Simulation summary

According to DFT (LDA), hexagonal Fe3SnSe2 (No. 194) has a unit cell volume of 208.7 Å³, a number of formula units Z of 2 and a volume per atom of 17.39 Å³.

According to DFT-PBEsol, tetragonal HfMnAg (No. 107) has a unit-cell volume (Z = 2) of 100.2 Å³.

At the PBE+D3(BJ) level, rhombohedral PbSnAs2 (No. 160) shows a unit cell volume (hexagonal axes, Z = 3) of 405.0 Å³.

According to DFT (r2SCAN), hexagonal VPd3 (No. 194) has a cell volume of 116.2 Å³, a number of atoms in the cell of 8 and a volume per atom of 14.53 Å³.